Simulation summary

[r2SCAN] Ga3 N5 Sr3 (P-1): mean Bader atomic volume of strontium = 17.7 Å³, mean Bader atomic volume of gallium = 10.1 Å³, mean Bader atomic volume of nitrogen = 17.0 Å³